Computed values

1. SnRb₂P₂ (space group Ibam): r²SCAN+rVV10 electron effective mass 1.10 m_e
2. largely disordered AgPb/HfO₂, interfacial oxygen 4.5 nm⁻²: r²SCAN with HSE06 band edges (remark: a learned potential made the glass; doubtful) hole barrier 3.081 eV
3. Ge2ON2 (space group Cmc21), N on O's site: HSE06 hybrid DFT transition level above valence band (0/-1) 2.23 eV, transition level below conduction band (0/-1) 2.20 eV
4. Ga₃ZnTi₃Ge₂ (space group P6̄2m), in the unit cell of Sc₃ZnGa₃Ge₂: AM05 density of states within about 0.2 eV of the Fermi level 0.806 states/eV per atom
5. Mo₂YLaO₈ (space group I4̄): r²SCAN+U largest spin moment within a sphere 0.47 μB
6. WSi₂ contact on Si (110), with segregated Ti: r²SCAN with HSE06 band edges (remark: this method failed its lab check) electron barrier 0.48 eV, hole barrier 0.64 eV
7. SnMg₂SiN₄ (space group I4̄2m), uniaxially strained by -4.5% along [100], zero transverse strain: r²SCAN+D3(BJ) lowest optical phonon at the zone centre (negative if imaginary) 202.0 cm⁻¹, mean electronic relative permittivity 4.786, long-wavelength refractive index (mean over directions) 2.188
8. RhIr₂Cr(100) surface (space group I4/mmm), d_slab = 7.5 Å: PET-OMat-S (machine-learned potential) surface energy 2.92 J/m2
9. PtTi₃C₂ (space group P6₃/mmc), neutral C vacancy, 48-site supercell: GGA-PBEsol density of states within about 0.4 eV of the Fermi level 0.570 states/eV per atom
10. Fm-3m BaS(100) on Fm-3m PbTe(100): r²SCAN+rVV10 work of separation 0.70 J/m², shortest distance across 3.14 Å, interface dipole -1.56 eV
11. C10H2Cl4F3NO2 (space group P-1): r²SCAN+rVV10 electron mass (at 6° from a) 11 m_e, electron mass (at 15° from the normal to the ab plane) 22 m_e
12. W₂Cd₂K₂Te₄Br₃Cl₃ (space group P3̄): r²SCAN+rVV10 volume 28.5 Å³/atom
13. PtRu(112̄0) surface (space group P6̄m2), d_slab = 6.9 Å: DFT-LDA work function 5.33 eV
14. PtCs₃O₂ (space group Pnnm): r²SCAN+rVV10 bulk over shear modulus 2.34, longitudinal sound speed 2.60 km/s, transverse sound speed 1.36 km/s, mean sound speed 1.52 km/s, Debye temperature 149 K, minimum lattice thermal conductivity 0.32 W/(m K)
15. VMg₃O₄ (space group Pm3̄m): r²SCAN+U bulk over shear modulus 1.34, longitudinal sound speed 9.15 km/s, transverse sound speed 5.59 km/s, mean sound speed 6.17 km/s, Debye temperature 866 K, minimum lattice thermal conductivity 2.5 W/(m K)
16. PtPdGe₂ (space group Pmn2₁): r2SCAN meta-GGA interband ε2 (0.5 eV) 45, interband ε2 (0.75 eV) 38, interband ε2 (1 eV) 26, interband ε2 (1.25 eV) 21, interband ε2 (1.5 eV) 23, interband ε2 (2 eV) 23